{"compound": "rhombohedral perovskite LaAlO₃", "system": "Ca_La-Mg_Al pair", "method": "hybrid DFT (HSE06)", "remark": "a level of Ca_La–Mg_Al may be missing", "magnetic moment (q = 0) [μ_B]": 0, "magnetic moment (q = -2) [μ_B]": 0}